Computed values

tetragonal LaCuAl3 (No. 107) (at the lattice parameters of LaAuAl3) was studied in r²SCAN, where its product of resistivity and electron mean free path along the c direction equals 25.40 10⁻¹⁶ Ω m².